Computed values

Calculations on SrCuMnGe$_{2}$ (F222, #22) (F222 atomic arrangement) with LDA (remark: not the ground state; doubtful: it includes the strain energy of another functional's geometry) yield an energy relative to the I-4m2 ordering of 5.559 meV per atom.